Simulation summary

tetragonal SnPdRhLaSb in P4/nmm, 119Sn Mössbauer effect by r2SCAN -> chemical isomer shift of tin relative to SnO₂ or CaSnO₃ 1.76 mm/s, Mössbauer quadrupole splitting of tin 1.17 mm/s, tin electric field gradient (Vzz) -14.1 ×10²¹ V/m², EFG asymmetry parameter η at the Sn site 0.00
monoclinic SnAu₆CuBa₂ in C2/m, 119Sn Mössbauer effect by r2SCAN -> chemical isomer shift of tin relative to SnO₂ or CaSnO₃ 1.62 mm/s, Mössbauer quadrupole splitting of tin -0.46 mm/s, tin electric field gradient (Vzz) 5.41 ×10²¹ V/m², EFG asymmetry parameter η at the Sn site 0.32
orthorhombic ordered Sn₀.₂₅Ge₀.₇₅O₂ in Immm, 119Sn Mössbauer effect by r2SCAN -> chemical isomer shift of tin relative to SnO₂ or CaSnO₃ -0.01 mm/s, Mössbauer quadrupole splitting of tin -0.54 mm/s, tin electric field gradient (Vzz) 5.95 ×10²¹ V/m², EFG asymmetry parameter η at the Sn site 0.75
Pd12Ga3Sn in P4/mmm, 119Sn Mössbauer spectrum by r2SCAN -> chemical isomer shift of tin relative to SnO₂ or CaSnO₃ 1.66 mm/s, Mössbauer quadrupole splitting of tin -0.07 mm/s, tin electric field gradient (Vzz) 0.80 ×10²¹ V/m², EFG asymmetry parameter η at the Sn site 0.00
tetragonal Sn₂MnO₆ in P4₂/mnm, 119Sn Mössbauer effect by r2SCAN -> chemical isomer shift of tin relative to SnO₂ or CaSnO₃ 0.09 mm/s, Mössbauer quadrupole splitting of tin -0.46 mm/s, tin electric field gradient (Vzz) 4.97 ×10²¹ V/m², EFG asymmetry parameter η at the Sn site 0.84
Cs3Hg2SnBr9 in P-3m1, 119Sn Mössbauer spectrum by r2SCAN+rVV10 -> chemical isomer shift of tin relative to SnO₂ or CaSnO₃ 3.59 mm/s, Mössbauer quadrupole splitting of tin -0.04 mm/s
Ba6Au3Sn in P21/m, 119Sn Mössbauer spectrum by r2SCAN -> chemical isomer shift of tin relative to SnO₂ or CaSnO₃ 2.01 mm/s, Mössbauer quadrupole splitting of tin -0.74 mm/s, tin electric field gradient (Vzz) 7.88 ×10²¹ V/m², EFG asymmetry parameter η at the Sn site 0.93
monoclinic Sn₂InCa₈ in C2/m, 119Sn Mössbauer effect by r2SCAN -> chemical isomer shift of tin relative to SnO₂ or CaSnO₃ 1.84 mm/s, Mössbauer quadrupole splitting of tin 0.30 mm/s, tin electric field gradient (Vzz) 3.20 ×10²¹ V/m², EFG asymmetry parameter η at the Sn site 0.97
cubic SnRhFeHf in F4̄3m, 119Sn Mössbauer effect by r2SCAN -> chemical isomer shift of tin relative to SnO₂ or CaSnO₃ 1.21 mm/s, Mössbauer quadrupole splitting of tin -0.04 mm/s, tin electric field gradient (Vzz) 0.54 ×10²¹ V/m², EFG asymmetry parameter η at the Sn site 0.00
tetragonal SnZn₃Rh₄ in P4/mmm, 119Sn Mössbauer effect by r2SCAN -> chemical isomer shift of tin relative to SnO₂ or CaSnO₃ 1.26 mm/s, Mössbauer quadrupole splitting of tin -0.08 mm/s, tin electric field gradient (Vzz) 0.94 ×10²¹ V/m², EFG asymmetry parameter η at the Sn site 0.00
monoclinic SnPdI₄ in C2/c, 119Sn Mössbauer effect by r2SCAN+rVV10 -> chemical isomer shift of tin relative to SnO₂ or CaSnO₃ 3.86 mm/s, Mössbauer quadrupole splitting of tin -0.39 mm/s, tin electric field gradient (Vzz) 4.60 ×10²¹ V/m², EFG asymmetry parameter η at the Sn site 0.42
monoclinic SnBaTe₃ in C2/m, 119Sn Mössbauer effect by r2SCAN+rVV10 -> chemical isomer shift of tin relative to SnO₂ or CaSnO₃ 1.92 mm/s, Mössbauer quadrupole splitting of tin 0.75 mm/s, tin electric field gradient (Vzz) -7.94 ×10²¹ V/m², EFG asymmetry parameter η at the Sn site 0.96
chalcopyrite zinc tin nitride in I4̄2d, 119Sn Mössbauer effect by r2SCAN -> chemical isomer shift of tin relative to SnO₂ or CaSnO₃ 1.00 mm/s, Mössbauer quadrupole splitting of tin 0.15 mm/s, tin electric field gradient (Vzz) -1.87 ×10²¹ V/m², EFG asymmetry parameter η at the Sn site 0.00
tetragonal SnK₄S₄ in P4₂/nmc, 119Sn Mössbauer effect by r2SCAN+rVV10 -> chemical isomer shift of tin relative to SnO₂ or CaSnO₃ 1.23 mm/s, Mössbauer quadrupole splitting of tin 0.04 mm/s, tin electric field gradient (Vzz) -0.46 ×10²¹ V/m², EFG asymmetry parameter η at the Sn site 0.00
orthorhombic SnSr₃As₄ in Pnma, 119Sn Mössbauer effect by r2SCAN+rVV10 -> chemical isomer shift of tin relative to SnO₂ or CaSnO₃ 1.77 mm/s, Mössbauer quadrupole splitting of tin -0.42 mm/s, tin electric field gradient (Vzz) 4.55 ×10²¹ V/m², EFG asymmetry parameter η at the Sn site 0.82
Mg3Ag4Sn2 in C2/m, 119Sn Mössbauer spectrum by r2SCAN -> chemical isomer shift of tin relative to SnO₂ or CaSnO₃ 1.97 mm/s, Mössbauer quadrupole splitting of tin -0.93 mm/s, tin electric field gradient (Vzz) 10.9 ×10²¹ V/m², EFG asymmetry parameter η at the Sn site 0.43
tetragonal SnHfO₄ in I4₁/a, 119Sn Mössbauer effect by r2SCAN -> chemical isomer shift of tin relative to SnO₂ or CaSnO₃ 0.33 mm/s, Mössbauer quadrupole splitting of tin -0.98 mm/s, tin electric field gradient (Vzz) 11.8 ×10²¹ V/m², EFG asymmetry parameter η at the Sn site 0.00
monoclinic SnInIBr₄ in C2/m, 119Sn Mössbauer effect by r2SCAN+rVV10 -> chemical isomer shift of tin relative to SnO₂ or CaSnO₃ 3.95 mm/s, Mössbauer quadrupole splitting of tin 0.90 mm/s, tin electric field gradient (Vzz) -9.66 ×10²¹ V/m², EFG asymmetry parameter η at the Sn site 0.90
K2Ce2SnSe6 in C2/m, 119Sn Mössbauer spectrum by r2SCAN+rVV10 -> chemical isomer shift of tin relative to SnO₂ or CaSnO₃ 3.69 mm/s, Mössbauer quadrupole splitting of tin 0.19 mm/s, tin electric field gradient (Vzz) -2.29 ×10²¹ V/m², EFG asymmetry parameter η at the Sn site 0.24
orthorhombic SnPbCd₂K₄ in Amm2, 119Sn Mössbauer effect by r2SCAN -> chemical isomer shift of tin relative to SnO₂ or CaSnO₃ 2.07 mm/s, Mössbauer quadrupole splitting of tin 0.46 mm/s, tin electric field gradient (Vzz) -5.06 ×10²¹ V/m², EFG asymmetry parameter η at the Sn site 0.75
hexagonal Sn₂MnTi₆ in P6̄2m, 119Sn Mössbauer effect by r2SCAN -> chemical isomer shift of tin relative to SnO₂ or CaSnO₃ 1.73 mm/s, Mössbauer quadrupole splitting of tin -1.58 mm/s, tin electric field gradient (Vzz) 19.1 ×10²¹ V/m², EFG asymmetry parameter η at the Sn site 0.02
tetragonal SnInAg₅ in P4/mmm, 119Sn Mössbauer effect by r2SCAN -> chemical isomer shift of tin relative to SnO₂ or CaSnO₃ 2.02 mm/s, Mössbauer quadrupole splitting of tin -0.32 mm/s, tin electric field gradient (Vzz) 3.81 ×10²¹ V/m², EFG asymmetry parameter η at the Sn site 0.00
hexagonal Sn₂Pt₄LaCa in P6̄m2, 119Sn Mössbauer effect by r2SCAN -> chemical isomer shift of tin relative to SnO₂ or CaSnO₃ 1.57 mm/s, Mössbauer quadrupole splitting of tin -1.17 mm/s, tin electric field gradient (Vzz) 14.1 ×10²¹ V/m², EFG asymmetry parameter η at the Sn site 0.00
orthorhombic SnCrZnSe₄ in Imma, 119Sn Mössbauer effect by r2SCAN -> chemical isomer shift of tin relative to SnO₂ or CaSnO₃ 2.39 mm/s, Mössbauer quadrupole splitting of tin 0.14 mm/s, tin electric field gradient (Vzz) -1.74 ×10²¹ V/m², EFG asymmetry parameter η at the Sn site 0.10
tetragonal SnNiMg₆ in P4₂cm, 119Sn Mössbauer effect by r2SCAN -> chemical isomer shift of tin relative to SnO₂ or CaSnO₃ 1.83 mm/s, Mössbauer quadrupole splitting of tin 0.60 mm/s, tin electric field gradient (Vzz) -6.48 ×10²¹ V/m², EFG asymmetry parameter η at the Sn site 0.86
AgCuSnTe3 in P21/m, 119Sn Mössbauer spectrum by r2SCAN+rVV10 -> chemical isomer shift of tin relative to SnO₂ or CaSnO₃ 2.92 mm/s, Mössbauer quadrupole splitting of tin 0.21 mm/s, tin electric field gradient (Vzz) -2.18 ×10²¹ V/m², EFG asymmetry parameter η at the Sn site 0.94
tetragonal SnIn₄Au₅ in I4/m, 119Sn Mössbauer effect by r2SCAN -> chemical isomer shift of tin relative to SnO₂ or CaSnO₃ 2.35 mm/s
Co2ZrSn in P63/mmc, 119Sn Mössbauer spectrum by r2SCAN -> chemical isomer shift of tin relative to SnO₂ or CaSnO₃ 1.44 mm/s, Mössbauer quadrupole splitting of tin -1.17 mm/s, tin electric field gradient (Vzz) 14.1 ×10²¹ V/m², EFG asymmetry parameter η at the Sn site 0.01
alpha-Sn in Fd-3m, 119Sn Mössbauer spectrum by r2SCAN -> chemical isomer shift of tin relative to SnO₂ or CaSnO₃ 2.00 mm/s, Mössbauer quadrupole splitting of tin 0.00 mm/s
HgPaSnI6 in P-31c, 119Sn Mössbauer spectrum by r2SCAN+rVV10 -> chemical isomer shift of tin relative to SnO₂ or CaSnO₃ 3.97 mm/s, Mössbauer quadrupole splitting of tin 0.11 mm/s, tin electric field gradient (Vzz) -1.31 ×10²¹ V/m², EFG asymmetry parameter η at the Sn site 0.00
tetragonal SnPt₆Y in P4/mmm, 119Sn Mössbauer effect by r2SCAN -> chemical isomer shift of tin relative to SnO₂ or CaSnO₃ 1.44 mm/s, Mössbauer quadrupole splitting of tin 0.07 mm/s, tin electric field gradient (Vzz) -0.85 ×10²¹ V/m², EFG asymmetry parameter η at the Sn site 0.00
eakerite (Ca₂Al₂SnSi₆O₁₈(OH)₂·2H₂O), 119Sn Mössbauer effect by r2SCAN -> chemical isomer shift of tin relative to SnO₂ or CaSnO₃ -0.14 mm/s, Mössbauer quadrupole splitting of tin 0.60 mm/s, tin electric field gradient (Vzz) -6.64 ×10²¹ V/m², EFG asymmetry parameter η at the Sn site 0.74